First-principles data

ZrSi7C8 (P3m1, trigonal)
functional: r2SCAN meta-GGA
volume of the conventional unit cell: 176.2 Å³
number of atoms in the cell: 16

CuZn2GaS4 (I-42m, tetragonal)
functional: AM05
volume of the conventional unit cell (16 atoms): 302.1 Å³
volume per atom: 18.88 Å³

InCoVF6 (P42nm)
functional: PBE+U
volume of the conventional unit cell (18 atoms): 256.1 Å³

Pd5InP (P4/mmm, tetragonal)
functional: r2SCAN meta-GGA
volume of the conventional unit cell: 108.6 Å³
number of atoms in the cell: 7
volume per atom: 15.52 Å³

KZnSbBr2Cl4 (C2, monoclinic)
functional: PET-OMat-S (machine-learned potential)
volume of the conventional unit cell: 579.4 Å³
number of atoms in the cell: 18

Dy2Pt3Si5 (Ibam)
functional: r2SCAN meta-GGA
volume of the conventional unit cell (40 atoms): 675.6 Å³

NaSiBO4 (I-4, tetragonal)
functional: r2SCAN meta-GGA
volume of the conventional unit cell: 149.9 Å³
number of formula units Z: 2
volume per atom: 10.71 Å³

ZrTiNi2Si2 (P-4m2)
functional: SevenNet-l3i5 (machine-learned potential)
volume of the conventional unit cell: 92.87 Å³
number of formula units Z: 1

ordered Sn0.5Ge0.25Si0.25 (R3m, rhombohedral)
functional: PET-OMAD-S (machine-learned potential)
volume of the conventional unit cell (hexagonal axes): 665.6 Å³
number of atoms in the cell: 24

Mo2Au (Fmmm, orthorhombic)
functional: r2SCAN meta-GGA
volume of the conventional unit cell: 194.1 Å³
number of formula units Z: 4

CsNa2Ag3P2 (C2/m)
functional: PET-OMat-S (machine-learned potential)
volume of the conventional unit cell: 409.0 Å³
number of atoms in the cell: 16

LaPt5 (P6/mmm, hexagonal)
functional: DFT (PBEsol)
volume of the conventional unit cell: 109.8 Å³
number of formula units Z: 1